Calculated properties

| compound | space group | theory | result |
|---|---|---|---|
| TlPd2S3 | R-3m | r2SCAN+rVV10 | volume of the conventional unit cell (hexagonal axes) 765.7 Å³; number of atoms in the cell 36; volume per atom 21.27 Å³ |
| TaMo2CN2 | Cm, #8 | PET-OMat-S (machine-learned potential) | volume of the conventional unit cell (12 atoms) 126.4 Å³; volume per atom 10.53 Å³ |